HSE06+BSE run on In2ZrBr6 in R-3 finished: binding energy of the lowest direct exciton = 0.597 eV, energy of the lowest bright exciton = 2.462 eV